We ran r2SCAN on BaLa2ZnS5 (I4/mcm) (at 600 K) and found that its frequency below which heat is carried in 100 nm grains (50%) is 45 cm-1 and its frequency below which heat is carried in 100 nm grains (90%) is 151 cm-1.
When W_Ni substitutional defect at the interface between NiSi(100) and Si(111) (incorporated dose: 1.3x10^14 at/cm2) is calculated with r2SCAN (remark: the contact is strongly strained; an idealized interface; this method failed its lab check), the segregation energy (from the interior of NiSi) is -0.72 eV.
We ran r2SCAN on the TiRh4Al5(110) surface (P4/mmm, No. 123) (thickness t = 4.2 Å) and found that its surface energy is 2.04 J/m².
We ran r2SCAN on Cu2Ag3Au4 (C2/m, No. 12) and found that its electrons per atom (filled shells, Cu 3d) is 9.8, its band centre from the Fermi level (filled shells, Cu 3d) is -2.35 eV, its electrons per atom (filled shells, Ag 4d) is 9.9, its band centre from the Fermi level (filled shells, Ag 4d) is -4.78 eV, its electrons per atom (filled shells, Au 5d) is 9.8 and its band centre from the Fermi level (filled shells, Au 5d) is -4.52 eV.
When CoZn2Si (P21, No. 4) is calculated with r2SCAN, the density is 7.16 g/cm³, the energy above competing phases is 52 meV/atom, the cohesive energy is 3.27 eV/atom and the states at Fermi level is 0.24 per eV per atom.
We ran r2SCAN on Sr3LaCu4O8 (Pmc21, No. 26) and found that its electron effective mass is 1.00 electron masses.
When Vac_Ag in Ag2CdO4 (I41/a, No. 88) is calculated with r2SCAN with HSE06 band edges, the emission width at 300 K (hole capture at charge +1) is 0.49 eV.
When Ti4C3N (Pm-3m, No. 221) is calculated with r2SCAN, the highest mode slope is 2.7 cm-1/GPa, the highest mode Gruneisen parameter is 1.20, the least Gruneisen parameter of modes from 50 cm-1 is 1.2 and the bulk modulus is 273 GPa.
When Ba vacancy in Ba3ZnON2 (P4/mmm) (site 1a at 0 0 0, in the growth that favours it most) is calculated with r2SCAN with HSE06 band edges, the formation energy with Fermi level at valence band top (charge 0) is 3.98 eV, the formation energy with Fermi level at valence band top (charge -1) is 3.99 eV and the formation energy with Fermi level at valence band top (charge -2) is 4.00 eV.
We ran r2SCAN on AgNbO3 (Cmcm, No. 63) and found that its field gradient Vzz (Nb) is 0.43 ×10²¹ V/m², its field gradient's asymmetry (Nb) is 0.65, its quadrupole coupling size (Nb) is 3.29 MHz and its highest NQR line (Nb) is 0.530 MHz.
When Ba3SrAu4Sn2 (C2, No. 5) is calculated with SevenNet-l3i5 (machine-learned potential), the bulk modulus is 36 GPa.
When AlNS2Cl4 (Pnma, No. 62) is calculated with r2SCAN+rVV10 shifted to the HSE06 gap, the refractive index at 589 nm (along a) is 1.77, the refractive index at 589 nm (along b) is 1.75 and the refractive index at 589 nm (along c) is 2.99.
We ran r2SCAN with HSE06 band edges on Zn vacancy in Zn3BeS4 (I-42m) (site 2a at 0 0 0) and found that its zero phonon line (electron capture at charge -1) is 2.58 eV, its relaxation energy (electron capture at charge -1) is 0.40 eV, its mean phonon energy (electron capture at charge -1) is 41 meV, its lower bound on the Huang Rhys factor (electron capture at charge -1) is 9.7, its classical barrier to nonradiative capture (electron capture at charge -1) is 3.01 eV and its emission peak if radiative (electron capture at charge -1) is 2.19 eV.
When orthorhombic ZnGeN2 (Pna21, No. 33) is calculated with r2SCAN, the bulk modulus is 186 GPa.
We ran r2SCAN shifted to the HSE06 gap + spin-orbit coupling on PbHS (P21/c, No. 14) and found that its computed onset above band gap is 0.03 eV, its onset of direct absorption at 10 per μm is 2.19 eV and its efficiency of an ideal solar cell 0.5 μm thick by direct absorption is 23.1 %.
We ran r2SCAN+U on CuCrV4O12 (C2, No. 5) and found that its electron mass (at 19° from the normal to the ab plane) is 5.1 m_e, its electron mass (at 19° from a) is 8.2 m_e and its electron mass (along b) is 14 m_e.